DFT results

compound  space group  case  functional  remark  result
Ga3AlN4  Cm  -  r²SCAN  -  highest principal lattice thermal conductivity (LTC) at 300 K from an r2SCAN phonon BTE calculation 158.42 W/(m K)
Zr5GaGe2  I4/mcm  -  PET-OMat-S (machine-learned potential)  -  VRH shear modulus G 45.52 GPa; polycrystalline Young's modulus (Hill) 120.4 GPa; stiffness matrix element C11 229.0 GPa; stiffness matrix element C12 85.65 GPa; stiffness matrix element C13 49.99 GPa; stiffness matrix element C33 196.0 GPa
C4H11NO2S  Pmn21  -  r2SCAN+rVV10  -  number of electrons in occupied 2p states per C atom 3.3; mean energy of the filled carbon 2p states measured from the valence band edge -3.39 eV; number of electrons in occupied 1s states per H atom 0.7; mean energy of the filled hydrogen 1s states measured from the valence band edge -4.85 eV; number of electrons in occupied 2p states per O atom 4.8; mean energy of the filled oxygen 2p states measured from the valence band edge -2.39 eV
HfTiMnPd  P4mm, No. 99  -  GGA-PBEsol  -  density of electronic states g(E) within roughly 0.2 eV on either side of the Fermi level 0.674 states/eV per atom; average Fermi velocity 3.993 10⁵ m/s
V3O2F5  Immm, No. 71  -  r2SCAN+U  -  ∂Eg/∂p -2.4 meV/GPa; calculated volumetric deformation potential of the energy gap 0.13 eV; calculated dE_g^dir/d ln V -0.57 eV; relative change in magnetic moment per unit volumetric strain, (dM/M)/(dV/V) 0.12; bulk modulus 52.6 GPa
(SiO2)0.538(Al2O3)0.17(SrO)0.292 glass  -  -  r2SCAN with HSE06's shift  a learned potential made the glass  calculated Eg (Tauc) 6.292 eV; optical constant n at 633 nm 1.600
IrIn3  Pnma, No. 62  -  HSE  -  density of electronic states g(E) within roughly 0.4 eV on either side of the Fermi level 0.301 states/eV per atom
FePt2Ni  P4/mmm, No. 123  biaxially strained by -1.5% in the (001) plane  EAM (force field)  -  atomic volume 12.7 Å3/atom
NaLiTlSb  F-43m, No. 216  -  r2SCAN shifted to the HSE06 gap with spin–orbit coupling  -  α_dir(589 nm) 97 per μm; limiting efficiency of a 0.5-micrometre-thick solar cell based on the direct absorption spectrum 2.0 %
W2Re2O13  C2, No. 5  -  r2SCAN+U+rVV10  -  ρ 6.42 g cm⁻³; energy above the lowest-energy combination of other phases 43 meV/atom
BaCuScTe3  P21/m, No. 11  -  HSE  -  calculated lowest direct bandgap 0.80 eV; calculated energy gap including spin-orbit interaction 0.64 eV; calculated Eg^dir (with SOC) 0.64 eV
MgBe2N2  P-3m1, No. 164  T/K = 300  r²SCAN  -  lattice thermal conductivity (κl) along [100] 47 W/(m K); b-axis lattice thermal conductivity 47 W/(m K); c-axis phonon thermal conductivity kph 27 W/(m K)
Ba2In4GaSn3  P-4m2  -  r²SCAN  -  magnitude of the Ga quadrupole coupling constant 23.6 MHz; maximum gallium nuclear quadrupole resonance (NQR) frequency 11.8 MHz
Rb2K2SrCa3Sb4  Fmm2, No. 42  -  GGA-PBEsol  doubtful  electron effective mass m* 0.23 mₑ
MnFeIn2O6  R3m  -  r2SCAN+U  -  K0 187 GPa
BaSrBi  P4/nmm, No. 129  -  r2SCAN+rVV10  -  elastic constant C11 47.2 GPa; elastic constant C12 17.1 GPa; elastic constant C13 11.8 GPa; elastic constant C33 64.0 GPa; elastic constant C44 14.0 GPa; elastic constant C66 27.9 GPa